Computed values

Compound; Symmetry; System; Method; Longest N–X distance (X = first-shell neighbor) [Å]; Relative volume change [%]
In2B2NAs3; Amm2, #38; under 3 GPa pressure; r2SCAN; 1.491; -5.588